| Crystal | Symmetry | System | Functional | Remark | Surface energy σ [J m⁻²] |
|---|---|---|---|---|---|
| BeAl2SiN4(110) surface | I-4 | - | r2SCAN+rVV10 | may be polar | 3.1 |
| HfCuGe(114) surface | I4/mmm | - | r²SCAN | - | 1.8 |
| NaY3SiS7 | P63 | (10-10) surface, ending in half a plane of Na over S | r²SCAN | - | 0.6 |
| Sr2Zn6Ga3 | P-62m | (10-10) surface, 20.0 Å film | GGA-PBEsol | - | 0.8 |
| Pb23MgO24(011) surface | Amm2 | - | r2SCAN+rVV10 | - | 0.5 |
| Heusler ScAu2Al(331) surface | - | - | r²SCAN | - | 1.2 |
| InBP2(001) surface | I-42d | - | r2SCAN+rVV10 | - | 1.2 |
| MgBeSi2(100) surface | P42/nmc | - | r²SCAN | - | 0.8 |